1. intermetallic SrBi3 (Pm-3m), (110)-oriented surface, outermost layer half a layer of Bi, subsurface SrBi: r2SCAN+rVV10 outward displacement of the outermost Bi atoms relative to the slab centre -0.25 Å
2. Rb2VO(P2O7) (P212121), (001) surface, ending in O over O and O: r2SCAN+U outward displacement of the outermost O atoms relative to the slab centre 0.04 Å
3. rock-salt YbS, (110)-oriented surface, outermost layer YbS, subsurface YbS: DFT (r2SCAN) outward displacement of the outermost Yb atoms relative to the slab centre -0.14 Å, outward displacement of the outermost S atoms relative to the slab centre 0.03 Å
4. vacancy-ordered double perovskite Rb2PdI6, (111)-oriented surface, outermost layer RbI3, subsurface Pd: r2SCAN+rVV10 outward displacement of the outermost I atoms relative to the slab centre 0.01 Å, outward displacement of the outermost Rb atoms relative to the slab centre -0.27 Å
5. Sc3IrO (Cmcm), (100) surface, ending in Sc3IrO over Sc3IrO: DFT (r2SCAN) outward displacement of the outermost O atoms relative to the slab centre -0.27 Å, outward displacement of the outermost Sc atoms relative to the slab centre -0.01 Å, outward displacement of the outermost Ir atoms relative to the slab centre -0.39 Å
6. gadolinium aluminum oxide (Gd3AlO6) (Cmc21), (110)-oriented surface, outermost layer O, subsurface Gd, O and Al: DFT (r2SCAN) outward displacement of the outermost O atoms relative to the slab centre -0.25 Å
7. strontium iridium silicide (Sr2IrSi3) (Fmmm), (001)-oriented surface, outermost layer half a layer of Sr, subsurface 2 Si: DFT (r2SCAN) outward displacement of the outermost Sr atoms relative to the slab centre -0.28 Å
8. C7H6CuMo2N4O7 (P-1), (011)-oriented surface, outermost layer O (out of OH2), subsurface 2 H (out of OH2) and N: r2SCAN+rVV10 outward displacement of the outermost O atoms relative to the slab centre 0.15 Å
9. ordered Mg0.5Cd0.5O (R-3m), (10-17)-oriented surface, outermost layer half a layer of Cd, subsurface O: DFT (r2SCAN) outward displacement of the outermost Cd atoms relative to the slab centre -0.06 Å
10. W3O7(PO4) (P212121), (001) surface, ending in O over WO, O, O and WO: DFT (r2SCAN) outward displacement of the outermost O atoms relative to the slab centre 0.61 Å
11. intermetallic BaAgAuBi2 (P21/m), (100)-oriented surface, outermost layer Au, subsurface Ba: r2SCAN+rVV10 outward displacement of the outermost Au atoms relative to the slab centre -0.41 Å
12. B2 ScIr, (100)-oriented surface, outermost layer half a layer of Ir, subsurface Sc: DFT (r2SCAN) outward displacement of the outermost Ir atoms relative to the slab centre -0.30 Å
13. intermetallic Fe7Zn (I4/mmm), (101)-oriented surface, outermost layer half a layer of Zn, subsurface Fe: DFT (r2SCAN) outward displacement of the outermost Zn atoms relative to the slab centre -0.11 Å
14. strontium zirconium fluoride (Sr5Zr3F22) (P21212), (010)-oriented surface, outermost layer F (out of 4 F), subsurface SrZrF, 3 F (out of 4 F), 5 F, F, Sr3Zr, F, 5 F, 4 F, SrZrF, SrZrF, 4 F and 5 F: DFT (r2SCAN) outward displacement of the outermost F atoms relative to the slab centre 0.40 Å
15. HoHSe (P-6m2), (11-22)-oriented surface, outermost layer half a layer of HoHSe, subsurface HoHSe: DFT (r2SCAN) outward displacement of the outermost H atoms relative to the slab centre 0.36 Å, outward displacement of the outermost Ho atoms relative to the slab centre -0.19 Å, outward displacement of the outermost Se atoms relative to the slab centre 0.08 Å
16. PrOsPO (P4/nmm), (101) surface, ending in P over OsO: DFT (r2SCAN) outward displacement of the outermost P atoms relative to the slab centre -0.09 Å
17. Ag2HgSnTe2Se2 (Fmm2), (010) surface, ending in half a plane of Ag2Te2 over HgSnSe2: r2SCAN+rVV10 outward displacement of the outermost Te atoms relative to the slab centre 0.27 Å, outward displacement of the outermost Ag atoms relative to the slab centre -1.11 Å
18. scandium vanadium oxide (Sc6VO12) (R-3), (0001)-oriented surface, outermost layer 3 O, subsurface 3 O and 3 Sc: DFT (r2SCAN) outward displacement of the outermost O atoms relative to the slab centre -0.08 Å
19. Zr2Sb2S7 (Imm2), (010)-oriented surface, outermost layer S, subsurface Sb and 2 S: r2SCAN+rVV10 outward displacement of the outermost S atoms relative to the slab centre 0.61 Å
20. La3MnFeS7 (P63), (10-10) surface, ending in half a plane of Mn over S: DFT (r2SCAN) outward displacement of the outermost Mn atoms relative to the slab centre -0.43 Å
21. intermetallic SrCu2Ga5 (Immm), (011)-oriented surface, outermost layer half a layer of Sr, subsurface Ga: DFT (r2SCAN) outward displacement of the outermost Sr atoms relative to the slab centre -0.19 Å
22. yttrium cobalt boride (YCo3B2) (P6/mmm), (0001)-oriented surface, outermost layer half a layer of Co, subsurface YB2: DFT (r2SCAN) outward displacement of the outermost Co atoms relative to the slab centre -0.44 Å
23. barium zinc tantalum oxide (Ba3ZnTa2O9) (P-3m1), (0001)-oriented surface, outermost layer half a layer of Zn, subsurface Ba: DFT (r2SCAN) outward displacement of the outermost Zn atoms relative to the slab centre -0.66 Å
24. Tb3Tl5 (Cmcm), (110) surface, ending in Tl over Tb: DFT (r2SCAN) outward displacement of the outermost Tl atoms relative to the slab centre -0.12 Å
25. V5Al2C3 (R-3m), (01-12) surface, ending in Al over V, V, C and VC: DFT (r2SCAN) outward displacement of the outermost Al atoms relative to the slab centre -0.17 Å
26. tetragonal Pt2Si, (112)-oriented surface, outermost layer Pt2Si, subsurface Pt2Si: DFT (r2SCAN) outward displacement of the outermost Si atoms relative to the slab centre -0.02 Å, outward displacement of the outermost Pt atoms relative to the slab centre -0.14 Å
27. Y2Fe2Si2C (C2/m), (20-1)-oriented surface, outermost layer Si, subsurface Fe: DFT (r2SCAN) outward displacement of the outermost Si atoms relative to the slab centre 0.02 Å
28. silver zinc nickel fluoride (AgZnNiF6) (C2/c), (010)-oriented surface, outermost layer Zn, subsurface 2 F and NiF2: r2SCAN+U outward displacement of the outermost Zn atoms relative to the slab centre -0.24 Å
29. Ag6CrSiO8 (I41/amd), (001)-oriented surface, outermost layer half a layer of Ag, subsurface 4 O: DFT (r2SCAN) outward displacement of the outermost Ag atoms relative to the slab centre -0.47 Å
30. bismuth fluoride (BiF5) (I4/m), (210)-oriented surface, outermost layer 2 F (out of BiF5), subsurface BiF3 (out of BiF5) and BiF5: r2SCAN+rVV10 outward displacement of the outermost F atoms relative to the slab centre -0.03 Å
31. Mg3Nb2O8 (Cmce), (001) surface, ending in half a plane of Mg2O2 over O, Nb, MgO4, Nb, O and Mg2O2: DFT (r2SCAN) outward displacement of the outermost Mg atoms relative to the slab centre -0.20 Å, outward displacement of the outermost O atoms relative to the slab centre 0.06 Å
32. Pr4N2Te3 (Pnma), (011)-oriented surface, outermost layer Te, subsurface Pr: r2SCAN+rVV10 outward displacement of the outermost Te atoms relative to the slab centre -0.25 Å